First-principles data

Fm-3m PbSe(111) on P63/mmc WS2(0001) by r²SCAN+rVV10 → work of interfacial separation 0.26 J m-2, shortest interfacial contact distance 3.26 Å, potential step due to the interface dipole -0.44 eV
film of orthorhombic BiTi8O7(010) on tetragonal PdHg(110) by r²SCAN+rVV10 → work of interfacial separation 1.82 J m-2, shortest interfacial contact distance 2.72 Å, V_CPD -1.31 eV
film of NaCl-type erbium arsenide (100) on hexagonal ruthenium(0001) by r²SCAN+rVV10 → work of interfacial separation 2.66 J m-2, shortest interfacial contact distance 2.51 Å, V_CPD -1.06 eV
film of cementite-type Cr3C(010) on orthorhombic iridium monosilicide (011) by r²SCAN+rVV10 → work of interfacial separation 4.77 J m-2, shortest interfacial contact distance 2.22 Å, V_CPD -0.18 eV
film of cubic lutetium monosulfide (100) on double perovskite tricalcium tungstate (010) by r²SCAN+rVV10 (remark: this method failed a lab check: work of separation) → work of interfacial separation 1.73 J m-2
film of body-centered tetragonal indium(110) on cubic ruthenium aluminide (100) by r²SCAN+rVV10 → work of interfacial separation 3.74 J m-2, shortest interfacial contact distance 2.68 Å, V_CPD -0.304 eV
film of tetragonal manganese aluminum (201) on cubic zinc sulfide (110) by r²SCAN+rVV10 (remark: this method failed a lab check: work of separation) → work of interfacial separation 1.11 J m-2
film of marcasite-type copper diselenide (010) on hexagonal ruthenium(10-11) by r²SCAN+rVV10 → work of interfacial separation 3.24 J m-2, shortest interfacial contact distance 2.39 Å, V_CPD 0.246 eV